First-principles data

hybrid DFT (HSE06) run on FrRa2Ni2F9 in R3m, no. 160 finished: computed energy band gap = 6.29 eV